{"compound": "B2Bi2O7Zn", "space_group": "No. 32", "method": "r2SCAN", "remark": "signs depend on the cell's orientation", "second-order nonlinear coefficient d32 [pm/V]": -1.52, "second-order nonlinear coefficient d33 [pm/V]": 0.16, "second-order nonlinear coefficient d31 [pm/V]": -0.16}
{"compound": "CaO10P2Ti2", "space_group": "No. 43", "method": "r2SCAN", "remark": "signs depend on the cell's orientation", "second-order nonlinear coefficient d33 [pm/V]": 9.99, "second-order nonlinear coefficient d31 [pm/V]": 9.13, "second-order nonlinear coefficient d32 [pm/V]": 1.51}
{"compound": "AsPSiZn", "space_group": "No. 24", "method": "r2SCAN", "remark": "signs depend on the cell's orientation", "second-order nonlinear coefficient d14 [pm/V]": -67.5}
{"compound": "SrAu2SiSe4", "space_group": "I222", "method": "r2SCAN", "remark": "signs depend on the cell's orientation", "second-order nonlinear coefficient d14 [pm/V]": -10.0}
{"compound": "Cd3SeTe2", "space_group": "No. 9", "method": "r2SCAN", "remark": "signs depend on the cell's orientation", "second-order nonlinear coefficient d33 [pm/V]": -66.3, "second-order nonlinear coefficient d12 [pm/V]": -46.6, "second-order nonlinear coefficient d11 [pm/V]": 46.2, "second-order nonlinear coefficient d32 [pm/V]": 33.0, "second-order nonlinear coefficient d31 [pm/V]": 32.4, "second-order nonlinear coefficient d13 [pm/V]": -0.23}
{"compound": "HfN2OZr", "space_group": "No. 107", "method": "r2SCAN", "remark": "signs depend on the cell's orientation", "second-order nonlinear coefficient d31 [pm/V]": 2.78, "second-order nonlinear coefficient d33 [pm/V]": -2.14}
{"compound": "3R-MoTe2", "space_group": "No. 160", "method": "r2SCAN", "remark": "signs depend on the cell's orientation", "second-order nonlinear coefficient d33 [pm/V]": -50.3, "second-order nonlinear coefficient d22 [pm/V]": 16.9, "second-order nonlinear coefficient d31 [pm/V]": -6.44}
{"compound": "Mg2STe", "space_group": "No. 160", "method": "r2SCAN", "remark": "signs depend on the cell's orientation", "second-order nonlinear coefficient d33 [pm/V]": 4.83, "second-order nonlinear coefficient d31 [pm/V]": -3.13, "second-order nonlinear coefficient d22 [pm/V]": -2.99}
{"compound": "YScCF2", "space_group": "P3m1", "method": "r2SCAN", "remark": "signs depend on the cell's orientation", "second-order nonlinear coefficient d22 [pm/V]": 18.1, "second-order nonlinear coefficient d33 [pm/V]": 5.75, "second-order nonlinear coefficient d31 [pm/V]": -0.26}
{"compound": "ZrP2Se6", "space_group": "R3", "method": "r2SCAN", "remark": "signs depend on the cell's orientation", "second-order nonlinear coefficient d22 [pm/V]": 5.71, "second-order nonlinear coefficient d33 [pm/V]": 1.60, "second-order nonlinear coefficient d11 [pm/V]": 1.53, "second-order nonlinear coefficient d31 [pm/V]": -1.38}
{"compound": "Li3NbO4", "space_group": "No. 31", "method": "r2SCAN", "remark": "signs depend on the cell's orientation", "second-order nonlinear coefficient d31 [pm/V]": -1.10, "second-order nonlinear coefficient d32 [pm/V]": -1.05, "second-order nonlinear coefficient d33 [pm/V]": 0.63}
{"compound": "GaO3PSe", "space_group": "No. 1", "method": "r2SCAN", "remark": "signs depend on the cell's orientation", "second-order nonlinear coefficient d22 [pm/V]": -0.29, "second-order nonlinear coefficient d32 [pm/V]": 0.24, "second-order nonlinear coefficient d31 [pm/V]": -0.24, "second-order nonlinear coefficient d23 [pm/V]": 0.22}
{"compound": "BaAgAuGeS4", "space_group": "C2", "method": "r2SCAN", "remark": "signs depend on the cell's orientation", "second-order nonlinear coefficient d23 [pm/V]": -26.7, "second-order nonlinear coefficient d22 [pm/V]": -10.1, "second-order nonlinear coefficient d16 [pm/V]": 5.99, "second-order nonlinear coefficient d14 [pm/V]": 0.38}
{"compound": "Mg5Te4Se", "space_group": "P3m1", "method": "r2SCAN", "remark": "signs depend on the cell's orientation", "second-order nonlinear coefficient d33 [pm/V]": -7.11, "second-order nonlinear coefficient d31 [pm/V]": 4.00, "second-order nonlinear coefficient d22 [pm/V]": -0.32}
{"compound": "Cd2Te3Zn", "space_group": "No. 9", "method": "r2SCAN", "remark": "signs depend on the cell's orientation", "second-order nonlinear coefficient d33 [pm/V]": 72.8, "second-order nonlinear coefficient d11 [pm/V]": -53.3, "second-order nonlinear coefficient d12 [pm/V]": 52.4, "second-order nonlinear coefficient d32 [pm/V]": -37.3, "second-order nonlinear coefficient d31 [pm/V]": -36.8, "second-order nonlinear coefficient d13 [pm/V]": 0.81}
{"compound": "O11Sn4Sr4", "space_group": "No. 1", "method": "r2SCAN", "remark": "signs depend on the cell's orientation", "second-order nonlinear coefficient d23 [pm/V]": 2.34, "second-order nonlinear coefficient d13 [pm/V]": -1.80, "second-order nonlinear coefficient d14 [pm/V]": 0.83, "second-order nonlinear coefficient d32 [pm/V]": -0.50}
{"compound": "SZn", "space_group": "No. 156", "method": "r2SCAN", "remark": "signs depend on the cell's orientation", "second-order nonlinear coefficient d33 [pm/V]": -11.5, "second-order nonlinear coefficient d31 [pm/V]": 5.30, "second-order nonlinear coefficient d22 [pm/V]": 0.00}
{"compound": "BeGeN2", "space_group": "Pna21", "method": "r2SCAN", "remark": "signs depend on the cell's orientation", "second-order nonlinear coefficient d33 [pm/V]": 3.14, "second-order nonlinear coefficient d31 [pm/V]": -2.06, "second-order nonlinear coefficient d32 [pm/V]": -1.90}
{"compound": "AgCd2GaTe4", "space_group": "I-42m", "method": "r2SCAN", "remark": "signs depend on the cell's orientation", "second-order nonlinear coefficient d14 [pm/V]": -102}
{"compound": "Ag2CaS4Si", "space_group": "No. 23", "method": "r2SCAN", "remark": "signs depend on the cell's orientation", "second-order nonlinear coefficient d14 [pm/V]": -2.36}
{"compound": "Sr(ClO3)2", "space_group": "Fdd2", "method": "r2SCAN", "remark": "signs depend on the cell's orientation", "second-order nonlinear coefficient d33 [pm/V]": 0.55, "second-order nonlinear coefficient d32 [pm/V]": 0.15, "second-order nonlinear coefficient d31 [pm/V]": 0.04}
{"compound": "BaO2Zn", "space_group": "No. 152", "method": "r2SCAN", "remark": "signs depend on the cell's orientation", "second-order nonlinear coefficient d11 [pm/V]": 4.69}
{"compound": "GaMg2N4Sb", "space_group": "No. 31", "method": "r2SCAN", "remark": "signs depend on the cell's orientation", "second-order nonlinear coefficient d32 [pm/V]": 2.02, "second-order nonlinear coefficient d33 [pm/V]": 0.07, "second-order nonlinear coefficient d31 [pm/V]": 0.02}
{"compound": "sulvanite-type Cu3VTe4", "space_group": "P-43m", "method": "r2SCAN", "remark": "signs depend on the cell's orientation", "second-order nonlinear coefficient d14 [pm/V]": -30.8}